Simulation summary

TaVIr2O8 in Immm, -1% biaxial strain in the (001) plane by HSE06 hybrid DFT => electronic density of states near the Fermi level (within about 0.4 eV) 0.117 states/eV per atom, largest local magnetic moment (spin contribution) 1.037 μB
MoNiP8 in P-31c by r2SCAN meta-GGA => solar absorptivity of the opaque material 48 %, luminous transmittance of a 10 nm thick film 21 %, width of the hyperbolic frequency range 0.00 eV, average interband ε₂ between 800 and 2500 nm 28
P-3m1 TiTe2(0001) on Pbam Bi2Al4O9(010) by r2SCAN+rVV10 with HSE06 band edges (remark: this method failed a lab check: a barrier's change between two metals on one substrate) => electron Schottky barrier 2.32 eV, hole Schottky barrier 1.54 eV
Hf3AlN(001)/NdOCl(001) interface by r2SCAN+rVV10 => shortest nearest-neighbor distance across the interface 2.61 Å, interfacial dipole energy 0.29 eV